DFT results

When BaCu2O4 (Fmmm) is calculated with r2SCAN, the unit-cell volume (Z = 4) is 438.5 Å³.

We ran r2SCAN on YPd6Ge4 (P-6m2) and found that its unit-cell volume is 179.6 Å³ and its number of atoms in the cell is 11.

We ran r2SCAN+SOC on HfZrAsP (R3m) and found that its unit-cell volume (hexagonal axes) is 229.2 Å³ and its number of formula units Z is 3.

We ran PW91 on NiPt (Pm-3m) and found that its unit-cell volume (Z = 1) is 26.73 Å³.